First-principles data

We ran DFT-PBEsol on Pb2BiTaO6 (space group Amm2, #38) and found that its unit-cell volume (20 atoms) is 331.8 Å³.
We ran r²SCAN+U on BaY2CoO5 (space group Imm2) and found that its unit-cell volume (18 atoms) is 249.3 Å³.
We ran DFT-PBEsol on PdNi3SiGe3 (space group Pm) and found that its unit-cell volume is 108.0 Å³ and its number of atoms in the cell is 8.
We ran r²SCAN+rVV10 on ScInSe3 (space group F222, #22) and found that its unit-cell volume (Z = 16) is 1991 Å³.
We ran r²SCAN+rVV10 on MgAl2Se2S2 (space group R-3m, #166) and found that its unit-cell volume (hexagonal axes) is 470.8 Å³, its number of formula units Z is 3 and its volume per atom is 22.42 Å³.
When VRuTaO6 (space group P42nm, #102) is calculated with DFT-PBEsol, the unit-cell volume (18 atoms) is 189.5 Å³.
We ran DFT-r2SCAN on Pd2ZnIn4 (space group R-3m, #166) and found that its unit-cell volume (hexagonal axes, Z = 3) is 448.8 Å³.
We ran DFT-r2SCAN on anti-ThCr2Si2-type Er2BiO2 and found that its unit-cell volume is 194.6 Å³ and its number of atoms in the cell is 10.
When GaAl2Sb3 (space group P3m1, #156) is calculated with PET-OMAD-S (machine-learned potential), the unit-cell volume (Z = 1) is 173.6 Å³ and the volume per atom is 28.93 Å³.
When Pb8Se3Te2S3 (space group P2/m, #10) is calculated with LAK, the unit-cell volume is 512.4 Å³ and the number of formula units Z is 1.
We ran DFT-PBE on NaGaSe2 (space group I4/mcm, #140) and found that its unit-cell volume is 381.5 Å³, its number of atoms in the cell is 16 and its volume per atom is 23.84 Å³.
When tetraindium triselenide (space group Pnnm, #58) is calculated with DFT-PBEsol, the unit-cell volume is 756.6 Å³ and the number of formula units Z is 4.
When LuNi4As (space group Cmmm, #65) is calculated with DFT-r2SCAN, the unit-cell volume (12 atoms) is 160.3 Å³.
We ran DFT-r2SCAN on Ba2LaBiO6 (space group C2/m, #12) and found that its unit-cell volume (Z = 2) is 341.0 Å³ and its volume per atom is 17.05 Å³.
We ran DFT-HSE06 on BST 50/50 (space group Fm-3m, #225) and found that its unit-cell volume (40 atoms) is 488.0 Å³ and its volume per atom is 12.20 Å³.
We ran DFT-r2SCAN on AgGe2Te3 (space group C2/c, #15) and found that its unit-cell volume (Z = 4) is 614.6 Å³ and its volume per atom is 25.61 Å³.
We ran WC on LaAuSe2 (space group Pnnm, #58) and found that its unit-cell volume (8 atoms) is 217.1 Å³ and its volume per atom is 27.14 Å³.
When Na2CuSnCl6 (space group R3) is calculated with MACE-MPA-0 (machine-learned potential), the unit-cell volume (hexagonal axes, Z = 3) is 752.1 Å³ and the volume per atom is 25.07 Å³.
We ran DFT-r2SCAN on CdSb2O6 (space group P42/mnm) and found that its unit-cell volume (18 atoms) is 220.9 Å³.
We ran OFR2 on HfTi2Ru3 (space group P4/mmm, #123) and found that its unit-cell volume is 90.12 Å³ and its number of formula units Z is 1.
We ran optB88-vdW on La3As2Sb (space group P-3m1, #164) and found that its unit-cell volume is 190.0 Å³ and its number of formula units Z is 1.
We ran PET-OMAD-S (machine-learned potential) on scheelite-type lead(II) tungstate and found that its unit-cell volume is 356.3 Å³ and its number of atoms in the cell is 24.
When MoW3S6 (space group Pm, #6) is calculated with SevenNet-l3i5 (machine-learned potential), the unit-cell volume (10 atoms) is 165.7 Å³.
When KLi3Ti2F12 (space group P312, #149) is calculated with DFT-r2SCAN, the unit-cell volume is 578.5 Å³ and the number of atoms in the cell is 18.